DFT results

* β-lithium metagallate, gap: G0W0, wavelength: 589, thickness: 500: r2SCAN with independent particles and G0W0's gap, where absorption reaches 1 per μm optical absorption edge taken at α = 1 μm⁻¹ 6.22 eV